With DFT (r2SCAN), we obtain for the (100) face of Ca-Ir-Ga compound Ca2Ir2Ga (Immm, No. 71) (4.0 Å thick) a surface energy of 1.2 J/m².
With r2SCAN+rVV10 and r2SCAN, we obtain for C12H14N4 (P-1) a strongest infrared line of 3220 cm-1, a strongest infrared line's intensity of 3458 km/mol, a total infrared intensity of 7514 km/mol and a highest polar longitudinal frequency of 3256 cm-1.
Calculations on SrLa4As5 (strontium lanthanum arsenide) (Immm, No. 71) with r2SCAN+rVV10 yield a field gradient Vzz (Sr) of -2.38 ×10²¹ V/m², a field gradient's asymmetry (Sr) of 0.60, a quadrupole coupling size (Sr) of 17.5 MHz and a highest NQR line (Sr) of 2.84 MHz.
Calculations on C9H13FN6O3 (P-1) with r2SCAN+rVV10 yield an elastic constant (C11) of 29.9 GPa, an elastic constant (C12) of 17.6 GPa, an elastic constant (C13) of 9.4 GPa, an elastic constant (C22) of 22.9 GPa, an elastic constant (C23) of 18.1 GPa and an elastic constant (C33) of 47.9 GPa.
With SevenNet-0 (machine-learned potential), we obtain for Ba6Pt5O15 (R32) an elastic constant C44 of 18.81 GPa, a Poisson's ratio (Hill average) of 0.346, a longitudinal speed of sound in a polycrystal of 3.809 km/s, a transverse speed of sound in a polycrystal of 1.848 km/s and an elastic Debye temperature of 244.2 K.
With the study of doping limits (r2SCAN+rVV10, against HSE06's band edges), we obtain for B1 Li1 Se2 (I-42d, No. 122) a n-type doping limit below the conduction-band bottom of 1.58 eV.
Calculations on Ba2 Cu4 Ge1 Sb3 (P-4m2, No. 115) with DFT (r2SCAN) yield an elastic constant (C11) of 101 GPa, an elastic constant (C12) of 48.1 GPa, an elastic constant (C13) of 46.9 GPa, an elastic constant (C33) of 95.0 GPa, an elastic constant (C44) of 35.4 GPa and an elastic constant (C66) of 36.0 GPa.
With r2SCAN+rVV10, we obtain for orthorhombic molybdenum trioxide a mean on site force constant (Mo) of 757 N/m and a mean on site force constant (O) of 278 N/m.
Calculations on AlCr2Se4 (aluminum chromium selenide) (Fd-3m, No. 227) with DFT (r2SCAN) yield a field gradient Vzz (Al) of 0.00 ×10²¹ V/m², a field gradient Vzz (Cr) of -0.23 ×10²¹ V/m², a field gradient's asymmetry (Cr) of 0.00, a quadrupole coupling size (Cr) of 0.821 MHz, a highest NQR line (Cr) of 0.411 MHz and a field gradient Vzz (Se) of 13.2 ×10²¹ V/m².
With hybrid DFT (HSE06), we obtain for Rb2CoBr2F2 (C2/m) a computed least direct gap of 4.71 eV.
Calculations on Sb on Ge's site in In2GeSe (I-42d) with a hydrogen-like model (on r2SCAN's band mass) (remark: a hydrogen-like estimate) yield a defect's donor level by HSE06, below the conduction-band bottom of 0.00 eV and a defect's deepest level by HSE06, from the nearer band edge of 0.00 eV.
With hybrid DFT (HSE06), we obtain for Ba2 O2 Sb2 Zn3 (I4/mmm, No. 139) an electronic permittivity of 9.64, a refractive index of 3.11, a birefringence of 0.267, a reflectance below the gap of 0.263 and an electronic polarisability of 34.2 Å³ per formula unit.
Calculations on ordered Cd0.5Zn0.5S (P-4m2, No. 115) (T/K = 600) with DFT (r2SCAN) yield a median free path (heat carriers) of 66 nm, a median speed (heat carriers) of 2.2 km/s and a median lifetime (heat carriers) of 29 ps.
Calculations on crystalline Zr3WN4 on top of amorphous HfSiO4, interfacial oxygen 2 nm⁻² with r2SCAN with HSE06 band edges (remark: a learned potential made the glass; doubtful) yield a hole barrier of 4.462 eV.
Calculations on an Au substitutional on Se (site 2 of 2) in selenium dioxide (Pmc21, No. 26) (site fraction 1/8) with DFT (LDA) yield a net spin moment of the cell of 1 μB and a largest spin moment on one atom of 0.288 μB.
Calculations on TlAu3O6 (thallium gold oxide) (C2/m, No. 12) with r2SCAN+rVV10 yield an energy of formation of -0.4 eV per atom.
With DFT (r2SCAN), we obtain for Mg2CdZn2S5 (I-4m2) (at 300 K) a lattice thermal conductivity within one 100 nm grain (a) of 6.3 W/(m K), a lattice thermal conductivity within one 100 nm grain (b) of 6.3 W/(m K) and a lattice thermal conductivity within one 100 nm grain (c) of 1.6 W/(m K).
Calculations on C18H15NO2 (P-1) with r2SCAN+rVV10 yield an energy of formation of -0.1 eV per atom.
Calculations on an Al substitutional on Mg in SrMgGe (strontium magnesium germanide) (Pnma, No. 62) with hybrid DFT (HSE06) (remark: further charges may be stable) yield a transition level above valence band (+1/0) of 0.39 eV and a transition level below conduction band (+1/0) of 0.00 eV.
With r2SCAN+U+rVV10, we obtain for vanadium(II) fluoride (P-3m1, No. 164) a barrier to sliding of 4.87 meV/Å².
Calculations on ordered Sc3SiSe0.5S1.5 (C2/m, No. 12) with DFT (r2SCAN) yield an energy of formation of -1.6 eV per atom.
Calculations on the Mg-In compound Mg3In (P63/mmc, No. 194) with DFT (r2SCAN) yield a net moment of 0.0 μB per atom.
Calculations on p-type transport in digallium pentatelluride (Cmc21, No. 36) with r2SCAN + spin-orbit coupling (remark: The undoped crystal's own electrons and holes change the coefficient by 10 μV/K or more up to 10¹⁹ per cm³ at 900 K, and the second set's often at heavier doping and lower temperature too. Those values hang on the gap, and on giving electrons and holes the same relaxation time. r2SCAN usually makes a gap too narrow) yield a Seebeck coefficient at 300 K (doping 1e+18 per cm³) of 553 μV/K, a Seebeck coefficient at 300 K (doping 1e+19 per cm³) of 366 μV/K, a Seebeck coefficient at 300 K (doping 1e+20 per cm³) of 213 μV/K and a Seebeck coefficient at 300 K (doping 1e+21 per cm³) of 58 μV/K.
Calculations on In4Sn4BiSb3 (indium tin bismuth antimonide) (Cm, No. 8) with MS0 yield a density of states within about 0.4 eV of the Fermi level of 0.422 states/eV per atom.
With r2SCAN+U, we obtain for Bi2AlCrO6 (bismuth aluminum chromium oxide) (R3, No. 146) a mean field temperature of 2.5 K and a Curie Weiss temperature of -6.3 K.
Calculations on Be substituting for Al (next to 5 As and 1 P) in GaAl6P3As4 (C2/m) (1 in 18) with GAM (remark: doubtful: it includes the strain energy of another functional's geometry) yield a substitution energy of 0.5 eV.
Calculations on Ag2PbInF8 (silver lead indium fluoride) (P-1, No. 2) with DFT (r2SCAN) yield an energy above hull of 44 meV/atom, a cohesive energy of 3.58 eV/atom, a density of 6.55 g/cm³ and a formation energy with spin-orbit coupling of -2.045 eV/atom.
With r2SCAN+rVV10, we obtain for B1 Li1 O4 Si1 (I-4, No. 82) a net moment of 0.0 μB per atom.
Calculations on n-type conduction in strontium disilicide (P4332, No. 212) with r2SCAN + spin-orbit coupling (remark: The undoped crystal's own electrons and holes change the coefficient by 10 μV/K or more up to 10²⁰ per cm³ at 300 K, up to 10²¹ at 600 K and up to 10²¹ at 900 K, and the second set's often at heavier doping and lower temperature too. Those values, of which some even have their sign reversed, hang on the overlap, and on giving electrons and holes the same relaxation time. r2SCAN can close a real gap. HSE06 gives these bands a gap of 0.05 eV) yield a highest power factor over relaxation time (300 K) of 9.5 ×10¹⁰ W/(m K² s), a highest power factor over relaxation time (600 K) of 12 ×10¹⁰ W/(m K² s) and a highest power factor over relaxation time (900 K) of 8.4 ×10¹⁰ W/(m K² s).
Calculations on Cs3VOF5 (I4mm) with r2SCAN+U shifted to the HSE06 gap yield a refractive index at long wavelengths of 1.57, an electronic permittivity of 2.45, a refractive index at 589 nm of 1.58, a birefringence at long wavelengths of 0.111, a birefringence at 589 nm of 0.121 and a Abbe number of 59.
With DFT (r2SCAN), we obtain for C2 Cr1 Mo1 Nb1 V1 (P4mm, No. 99) a lattice constant a of 3.109 Å, a lattice constant c of 7.134 Å, a density of 7.603 g/cm³ and a mean distance to the nearest neighbour of 2.018 Å.
Calculations on SiO2/Si(111) abrupt interface with B substituted for Si (impurity sheet density 1.95×10¹⁴ cm⁻²) with DFT (r2SCAN) (remark: energies inside the insulator are largely the cost of charging the slab; an idealized interface; this method failed its lab check) yield an energy relative to the main interface site (in place of Si, in the interior of Si) of 0.43 eV, an energy relative to the main interface site (in place of Si, in the sixth atomic layer of Si) of 0.38 eV, an energy relative to the main interface site (in place of Si, in the third atomic layer of Si) of 0.23 eV, an energy relative to the main interface site (in place of Si, in the second atomic layer of Si) of 0.00 eV, an energy relative to the main interface site (in place of Si, in the first atomic layer of Si) of 0.82 eV and an energy relative to the main interface site (as an interstitial, in the interior of SiO2) of 3.12 eV.